r²SCAN+rVV10 gives the magnesium indium tin arsenide Mg3In2Sn3As8 (P-42m) a unit cell volume of 1769 Å³ and a number of atoms in the cell of 64. MACE-MPA-0 (machine-learned potential) gives PbSi3Ge4 (P3m1) a volume of the conventional unit cell (Z = 2) of 384.9 Å³. r2SCAN gives the Ta-V-Ga compound TaVGa (Cmcm) a unit-cell volume (Z = 8) of 364.1 Å³. BEEF-vdW gives the niobium germanide Nb7Ge (Pm-3) a cell volume V (Z = 1) of 143.2 Å³.